r2SCAN+U gives Na2CdCoO4 (I-4) a hole eff. mass (ab plane) of 23 m_0 and a m_h* along c of 12 m_0. r2SCAN+rVV10 predicts that SmRh(111) [Pm-3m] on a thorium diselenide (001) [Pnma] substrate (remark: this method failed a lab check: work of separation) has an ideal work of separation of 1.85 J m⁻². r2SCAN+rVV10 gives SbCl5 (P6_3/mmc) a Bader partial charge averaged over Sb sites of 2.33 e and a Bader partial charge averaged over Cl sites of -0.47 e. r2SCAN gives Sc3AuZn2 (P-3m1) a D(E_F) with spin-orbit interaction of 0.62 per eV per atom.